Simulation summary

r2SCAN gives CsMo3O9 (C2/m) a total spin moment per formula unit of 0.00 μB. r2SCAN+rVV10 gives cubic CoPd3 (Pm-3m) a net moment of 3.32 μB/formula unit. r2SCAN+rVV10 gives triclinic C24H24O18Yb2 (P-1) a net moment of 1.00 μB per formula unit. r2SCAN predicts that trigonal Ti3Ta2C4 (P-3m1) has a total magnetic moment per formula unit of 0.00 μB. r2SCAN predicts that trigonal YAl2Si2 (P-3m1) has a total magnetic moment of 0.00 μB per formula unit. r2SCAN predicts that tetragonal RaAg2S2 (I41/amd) has a magnetic moment of 0.00 μB per formula unit. PBEsol predicts that monoclinic CoCu4 (C2/m) (remark: another spin order may be lower) has a magnetic moment per formula unit of 1.38 μB. PBE predicts that tetragonal Ni2Be (I4/mmm) has a total spin moment per formula unit of 0.00 μB. vdW-DF-cx predicts that hexagonal ScMnGe (P-62m) (remark: other calculations of this phase find no net moment) has a total spin moment per formula unit of 2.60 μB. HSE06 predicts that rhombohedral Li4Fe3GaO8 (R-3m) has a total spin moment per formula unit of 15.00 μB. HSE06 gives monoclinic In3Al5As8 (C2) a magnetic moment of 0.00 μB/formula unit. r2SCAN gives WV2S5Te (Cm) (remark: another spin order may be lower) a net magnetic moment of 1.62 μB per formula unit.